DFT results

Compound & Symmetry & Method & Remark & Energy of mixing from CaZn5 and CaCu5 in the P6/mmm structure [meV/atom] \\
\hline
Cu$_{3}$Zn$_{2}$Ca & No. 65 & DFT (PBEsol) & doubtful & -30.76 \\